| crystal | space group | theory | colour CIELAB (L*) | colour CIELAB (a*) | colour CIELAB (b*) | colour CIELAB (C*) |
|---|---|---|---|---|---|---|
| K3Nb8O21 (potassium niobium oxide) | P63/mcm, No. 193 | r²SCAN | 45 | 1 | -6 | 6 |
| VFePt2 | P4/mmm | r²SCAN | 83 | 1 | 2 | 2 |
| Y2InAs (yttrium indium arsenide) | R-3m, No. 166 | r2SCAN+rVV10 | 71 | 0.00 | 2 | 2 |
| intermetallic SrAu2In2 | I4/mmm, No. 139 | r²SCAN | 86 | -3 | 14 | 14 |